Simulation summary

* Ti3P-type Nb<sub>3</sub>Si (P4<sub>2</sub>/n), (110) face: r2SCAN meta-GGA vacuum work function 3.66 eV
* MnNiGe (Pnma), (001) face, 7.0 Å slab: DFT (PBEsol) vacuum work function 4.48 eV
* Tm3Mg2Al (P-3m1), (11-21) surface: r2SCAN meta-GGA vacuum work function 3.29 eV
* Zn<sub>3</sub>Al<sub>5</sub> (P4/mmm), (001) face, top layer Zn, then Zn and Zn: r2SCAN meta-GGA vacuum work function 4.44 eV
* NdMg<sub>5</sub>Ni (Cmcm), (001) face, non-spin-polarized: r2SCAN meta-GGA vacuum work function 3.41 eV
* Ca4FeO5 (I4/m), (110) surface, 10.4 Å film: r2SCAN meta-GGA vacuum work function 1.48 eV
* Sc<sub>2</sub>Pd<sub>2</sub>Ga (Immm), (100) face, 6.4 Å slab: HSE06 hybrid DFT vacuum work function 3.85 eV
* La<sub>3</sub>RuSn (P2<sub>1</sub>/m), (010) face, 3.6 Å slab: r2SCAN meta-GGA vacuum work function 2.23 eV
* HfTi3P2 (I4mm), (100) surface, 7.2 Å film: DFT (PBEsol) vacuum work function 3.81 eV
* Pt3Sb2 (Ibam), (110) surface, 22.3 Å film: DFT-LDA vacuum work function 4.75 eV
* magnesium silicide (P-62m), (10-10) face, 6.1 Å slab: r2SCAN+rVV10 vacuum work function 4.02 eV
* VCr<sub>2</sub>B<sub>4</sub> (Immm), (110) face: r2SCAN meta-GGA vacuum work function 4.87 eV
* Mn<sub>3</sub>InC (Pm-3m), (100) face, top layer MnIn, then Mn<sub>2</sub>C: r2SCAN meta-GGA vacuum work function 4.18 eV
* WTiSi<sub>2</sub>C<sub>4</sub> (P3m1), (11-20) face, 7.9 Å slab: DFT (PBEsol) vacuum work function 4.33 eV
* La3Ti2O7 (I4/mmm), (102) surface, ending in TiO2 over La: r2SCAN meta-GGA vacuum work function 2.55 eV
* LaNiSi<sub>2</sub> (Cmcm), (010) face, top layer La, then Si: r2SCAN meta-GGA vacuum work function 2.31 eV